Computed values

NaBaCrCl6 in P312 by r2SCAN+U+rVV10 => energy above hull 67 meV/atom, density 2.85 g/cm³
Br5CuKV in C2/c, No. 15 by r2SCAN+U+rVV10 => formation energy -1.08 eV per atom
Ni12Sn3Bi in P4/mmm by r²SCAN => permittivity at 633 nm (ε1) -13, permittivity at 633 nm (ε2) 19
BaIn2Pd2 in I4/mmm, No. 139 by r²SCAN => states at the Fermi level 0.47 per eV per atom
RuSn2Y2 in Ibam, No. 72, Mössbauer signal from 119Sn nuclei by r²SCAN => isomer shift against CaSnO3 or SnO2 (Sn) 1.86 mm/s, quadrupole splitting (Sn) 1.30 mm/s, field gradient Vzz (Sn) -15.4 ×10²¹ V/m², field gradient's asymmetry (Sn) 0.36
trigonal lithium metaniobate, biaxially strained by -0.5% in the (0001) plane by optB88-vdW => calculated band gap 3.61 eV; vs expt.: unstrained LiNbO3 (R3c): band gap = 4.0 eV (approximate)
As3La6Sb2Te in C2/m, No. 12 by r2SCAN+rVV10 => resistivity times mean free path along worst axis 50.7 ×10⁻¹⁶ Ω m²
AgAu8Zn6 in R-3, No. 148 by r²SCAN => field gradient's asymmetry (Ag) 0.00, field gradient Vzz (Zn) 4.05 ×10²¹ V/m², field gradient's asymmetry (Zn) 0.23, quadrupole coupling size (Zn) 12.0 MHz, highest NQR line (Zn) 3.55 MHz
InTa4 in C2/m, No. 12 by r²SCAN => shear modulus 61 GPa, Young's modulus 163 GPa
Cl2Se2U in C2/m, No. 12 by r2SCAN+rVV10 => sizes of spin moments (with spin-orbit coupling, U) 1.84 μB
B2IrV2 in Pnnm, No. 58 by r²SCAN => electrons per atom (filled shells, V 3d) 3.9, band centre from the Fermi level (filled shells, V 3d) -2.62 eV, electrons per atom (filled shells, Ir 5d) 7.8, band centre from the Fermi level (filled shells, Ir 5d) -4.36 eV, electrons per atom (filled shells, B 2p) 2.7, band centre from the Fermi level (filled shells, B 2p) -5.09 eV
F5IK2 in P-1, No. 2 by HSE => calculated least direct gap 4.67 eV, calculated band gap with spin-orbit coupling 4.51 eV, calculated least direct gap with spin-orbit coupling 4.63 eV
K4(H2P2O7)2·H2O in C2/c by r²SCAN => mean Bader basin volume (K) 20.4 Å³, mean Bader basin volume (H) 1.5 Å³, mean Bader basin volume (P) 3.0 Å³, mean Bader basin volume (O) 18.3 Å³
Cs3PaTe6U2 in C2/m, No. 12 by r2SCAN+rVV10 => states at Fermi level with spin-orbit coupling 0.35 per eV per atom
Au4AlGe in C2/c by r²SCAN => quadrupole coupling size (Ge) 13.6 MHz, highest NQR line (Ge) 2.13 MHz
ordered ZnSe0.25S0.5Te0.25 in Cm, No. 8 by r²SCAN (remark: doubtful) => mean electronic relative permittivity 6.260, long-wavelength refractive index (mean over directions) 2.502
Sm2Rh3Ge in R-3m, (01-15) surface by r²SCAN => work function 3.41 eV
N4OsSr2 in P21/m, No. 11 by r²SCAN => energy above hull 0.0 meV/atom, cohesive energy 5.03 eV/atom, density 5.79 g/cm³, formation energy with spin-orbit coupling -0.620 eV/atom
Mg5Sc in C2/m, No. 12 by r²SCAN => colour CIELAB (L*) 89, colour CIELAB (a*) -1, colour CIELAB (b*) 1, colour CIELAB (C*) 1
ordered InAs0.2Sb0.8 in I-4, No. 82 by optPBE-vdW => lowest optical phonon at the zone centre (negative if imaginary) 43.69 cm⁻¹
Cr3Si4 in I4/mmm, No. 139 by r²SCAN => reflectance (450 nm) 43 %, reflectance (550 nm) 43 %, reflectance (633 nm) 43 %, reflectance (650 nm) 44 %
orthorhombic ZnSiN2 in Pna21 by AFQMC on the volume (with the RPA's size correction) => bulk modulus by AFQMC 214 GPa, volume by AFQMC 10.35 Å³ per atom, correction by AFQMC to the volume 0.7 %
Ni2ZnGe in P4/mmm by r²SCAN => formation energy -0.20 eV per atom
AuGe2Pd in P21/m, No. 11 by r²SCAN => volume 17.5 Å³ per atom
diamond cubic Si in Fd-3m, Au on Si's site next to interstitial H by HSE (remark: shallow levels aren't counted) => highest stable charge 1 e, lowest stable charge -2 e
P63/mcm Hf5Ge3(10-10) on Pm-3n Nb3Sn(100) by r2SCAN+rVV10 => work of separation 3.77 J/m², shortest distance across 2.51 Å, contact potential 0.174 eV
Pnma K2SO4(010) grown on Pm-3m BaSnO3(110) by r2SCAN+rVV10 => work of separation 1.05 J/m², shortest distance across 2.31 Å, interface dipole -0.851 eV
CsK2NpO4 in C2/m, No. 12 by r²SCAN => energy above hull 30 meV/atom, cohesive energy 4.69 eV/atom, density 5.29 g/cm³, formation energy with spin-orbit coupling -2.442 eV/atom
CsNaAc2O4 in Cmcm by r²SCAN => electrons per atom (filled shells, Cs 5p) 5.9, band centre from the valence band top (filled shells, Cs 5p) -7.92 eV, electrons per atom (filled shells, Ac 6d) 1.2, band centre from the valence band top (filled shells, Ac 6d) -1.53 eV, electrons per atom (filled shells, Ac 5f) 0.4, band centre from the valence band top (filled shells, Ac 5f) -1.03 eV
GeK2Se3 in P-1, No. 2, As_Se, atomic position 2i: 0.28, 0.96, 0.47 by r2SCAN+rVV10 with HSE06 band edges => emission width at 300 K (hole capture at charge -1) 0.36 eV
CaLaRhGa in Amm2 by r²SCAN => quadrupole coupling size (La) 39.4 MHz, highest NQR line (La) 8.43 MHz, field gradient Vzz (Rh) -11.6 ×10²¹ V/m², field gradient's asymmetry (Rh) 0.47, field gradient Vzz (Ga) 4.21 ×10²¹ V/m², field gradient's asymmetry (Ga) 0.68
Ba2InGa2As4 in C2/m by r2SCAN+rVV10 (remark: metallic, and in good metals electrons carry most of the heat) => bulk over shear modulus 2.22, longitudinal sound speed 3.65 km/s, transverse sound speed 1.93 km/s, mean sound speed 2.16 km/s, Debye temperature 217 K, minimum lattice thermal conductivity 0.47 W/(m K)